compound	space group	method	remark	result
tetragonal double perovskite TaYBa2O6	-	PET-MAD-S 1.6 (machine-learned potential)	-	unit cell volume (Z = 2) 301.7 Å³; volume per atom 15.09 Å³
Pb2Zn3La	#191	DFT (r2SCAN)	-	cell volume V 144.1 Å³; number of formula units Z 1; volume per atom 24.02 Å³
Cr4N	#221	SevenNet-0 (machine-learned potential)	-	cell volume V (5 atoms) 54.64 Å³
Nb2MoGa2	P4/mbm	PET-OMAD-S (machine-learned potential)	-	unit cell volume (10 atoms) 158.5 Å³
B2 RuZr	-	hybrid DFT (HSE06)	-	volume of the unit cell 34.30 Å³; number of formula units Z 1
ordered ZnTe0.5Se0.25S0.25	#111	Stillinger-Weber (force field)	-	volume of the unit cell (8 atoms) 199.4 Å³
BaTl2Te4	#125	DFT (r2SCAN)	-	unit cell volume 549.9 Å³; number of atoms in the cell 14
Co3Ru3MoTa	#99	TM	-	unit cell volume (8 atoms) 103.3 Å³
ZrPt2Se3Te3	P3m1	rVV10	-	volume of the unit cell 229.5 Å³; number of atoms in the cell 9; volume per atom 25.50 Å³
GaHfZrC	#156	r2SCAN+rVV10	-	unit cell volume 263.5 Å³; number of atoms in the cell 16; volume per atom 16.47 Å³
Al2In4Sr3	#8	DFT (r2SCAN)	-	cell volume (Z = 4) 1014 Å³; volume per atom 28.18 Å³
SiS2F12	#58	r2SCAN+rVV10	-	volume of the conventional unit cell (30 atoms) 392.7 Å³
Ba2NiTiO6	R-3m	DFT (r2SCAN)	-	volume of the conventional unit cell (hexagonal axes) 766.8 Å³; number of formula units Z 6; volume per atom 12.78 Å³
InAgPCl	#156	revPBE	-	unit cell volume 114.4 Å³; number of atoms in the cell 4
Sn2Hf4InN3	#166	DFT (r2SCAN)	-	unit cell volume (hexagonal axes) 500.7 Å³; number of atoms in the cell 30; volume per atom 16.69 Å³
PbMgKCs	#11	WC	-	unit-cell volume (Z = 2) 341.6 Å³
CTi3O8	#156	DFT-PBE	-	unit cell volume (Z = 1) 242.3 Å³
Cu3SbS4	P-43m	PET-MAD-S 1.6 (machine-learned potential)	-	volume of the conventional unit cell (Z = 1) 167.9 Å³
MoCrCd2O8	#119	DFT (r2SCAN)	doubtful	conventional cell volume 330.0 Å³; number of formula units Z 2
Ni2PtCo9	#123	DFT-PBEsol	-	cell volume 129.7 Å³; number of formula units Z 1; volume per atom 10.81 Å³
Bi2Se	#164	r2SCAN+D4	-	volume of the unit cell 373.9 Å³; number of atoms in the cell 12
Li5K5Sb2	#164	DFT (r2SCAN)	-	cell volume 481.4 Å³; number of formula units Z 1
BiBa4O6	#167	DFT (r2SCAN)	-	conventional cell volume (hexagonal axes) 1261 Å³; number of formula units Z 6
ordered In0.5Al0.25Ga0.25P0.5As0.5	#42	DFT (LDA)	-	unit cell volume 748.4 Å³; number of atoms in the cell 32
Sc2CuKS4	#160	hybrid DFT (HSE06)	-	unit cell volume (hexagonal axes) 496.1 Å³; number of atoms in the cell 24
Ga2BiO5	#14	r2SCAN+rVV10	-	unit cell volume 768.6 Å³; number of formula units Z 8; volume per atom 12.01 Å³
Cd6K3Rb3As5P	#157	PET-OMat-S (machine-learned potential)	-	volume of the conventional unit cell (Z = 1) 580.0 Å³; volume per atom 32.22 Å³
VTa3O10	#6	MACE-MPA-0+D3(BJ) (machine-learned potential)	-	unit cell volume 168.1 Å³; number of formula units Z 1; volume per atom 12.00 Å³
NbWRu2Rh2	Imm2	DFT (r2SCAN)	-	unit cell volume (12 atoms) 180.8 Å³; volume per atom 15.06 Å³
Al3Fe6Zr2Hf	#71	MACE-MPA-0 (machine-learned potential)	-	unit cell volume 335.4 Å³; number of formula units Z 2
BaCoF4	Cmc21	PBE+U	-	unit-cell volume (24 atoms) 377.3 Å³
Pt2ZrS2Se4	#156	rev-vdW-DF2	-	cell volume V (9 atoms) 194.0 Å³